Calculated properties

Calculations on Ag₂CdCl₆Pd (P1, no. 1) with r2SCAN+SOC yield a r2SCAN band gap with spin-orbit coupling of 1.13 eV.

Calculations on a Ge-on-C substitution (site 3 of 5) in C₅Si₂Ti₂W (R3m, no. 160) (1-in-20 replacement) with GGA-PBEsol yield a density of states N(E) averaged over approximately E_F ± 0.4 eV of 0.333 states/eV per atom.

With HSE06 hybrid DFT, we obtain for Cs3Dy2ScTe6 (C2/m) (remark: 4f levels left out) a calculated band gap of 1.76 eV.

With r2SCAN meta-GGA, we obtain for FePt₅ (P6̄2m, no. 189) a V_zz(Fe) of 1.33 ×10²¹ V/m² and a η of the EFG at Fe of 0.00.

Calculations on the (103) surface of LaMnCoSi2 (P4/nmm) with r2SCAN meta-GGA yield a work function φ of 3.72 eV.

Calculations on Ra4Sr2Se5S (C2/m) with HSE12 yield a calculated band gap of 3.31 eV.

Calculations on Cu₃Se₄V (P4̄3m, no. 215) with r2SCAN meta-GGA yield a maximum thickness-shear-mode (TSM) coupling coefficient k² of 1.1 %, a maximum effective transverse piezoelectric coefficient e_31,f of 0.16 C m⁻² and a maximum energy harvesting figure of merit of 0.4 GPa.

With GGA-PBEsol, we obtain for GeS2 (I-42d) (at 4 GPa) a min. optical phonon freq. at Γ (imag. as negative) of 101.5 cm⁻¹, a mean κ_lat (T = 300 K) of 4.575 W m-1 K-1, a lattice thermal conductivity perpendicular to the c axis at 300 K of 3.547 W m-1 K-1, a phonon thermal conductivity along the c-axis at 300 K of 6.630 W m-1 K-1 and an orientation-averaged phonon thermal conductivity at 300 K for isotopically pure material of 4.720 W m-1 K-1.

Calculations on AuCr₄S₈ (F4̄3m, no. 216) with r2SCAN meta-GGA yield a calculated band gap of 0.00 eV.

Calculations on CaAgSn3 (I4mm) with GGA-PBEsol yield a min. optical phonon freq. at Γ (imag. as negative) of 24.80 cm⁻¹.

Calculations on interstitial Sb in rhombohedral I₃Sb with r2SCAN+rVV10 with HSE06 band edges (remark: further charges may be stable) yield a spectral width of the emission at T = 300 K (h⁺ capture, initial q = +2) of 0.48 eV.

Calculations on Bi₂IrO₆ (P4₂/mnm, no. 136) with r2SCAN meta-GGA yield a logarithmic volume derivative of the magnetic moment of 3.02 and a hydrostatic bulk modulus of 122 GPa.